Computed values

| formula | symmetry | functional | result |
|---|---|---|---|
| YMn2P2 | I4/mmm | PBEsol | cell volume V (10 atoms) 139.2 Å³ |
| 2H-SnS2 | P-3m1 | SCAN | cell volume V 71.88 Å³; number of atoms in the cell 3 |